Simulation summary

crystal & symmetry & system & functional & result \\
\hline
La2MnCo2 & Immm, orthorhombic & - & r²SCAN & average Bader charge of La 1.07 e; average Bader charge of Mn -0.10 e; average Bader charge of Co -1.03 e \\
Na4CdU3N8 & R-3m & Na vacancy, site 9e at 0.5 0 0, in equilibrium with the phases into which the crystal would decompose & r2SCAN with HSE06 band edges & defect formation enthalpy with the Fermi energy at midgap 1.44 eV \\
ZrPd3Ge3Si & Pm, monoclinic & neutral vacancy on the zirconium sublattice, 32-atom simulation cell & r²SCAN & DOS within ~0.4 eV of EF 0.441 states/eV per atom \\
Zr5Sn3C & P63/mcm, hexagonal & indium substituting for tin, 1 of 12 replaced & r²SCAN & a 8.484 Å; c-axis length 5.855 Å; avg. dopant–NN distance (13 neighbors) 3.215 Å; relative change in mean atomic volume 0.155 % \\
Hf2Ni2Al & Cmmm, orthorhombic & - & r²SCAN & volume-specific absorption cross-section σ_abs/V of a small sphere in H₂O (400–700 nm) 15 μm²/μm³; volume-specific absorption cross-section σ_abs/V of a small sphere in H₂O (700–1350 nm) 5.0 μm²/μm³ \\
RbU2Se5 & Immm, orthorhombic & - & r2SCAN+rVV10 & theoretical energy band gap 0.00 eV \\
GaSeTe & P1, triclinic & - & r²SCAN & bulk modulus B 26 GPa \\
NaSnBr3 & P1, triclinic & - & GW (G0W0@r2SCAN) & theoretical energy band gap 3.49 eV \\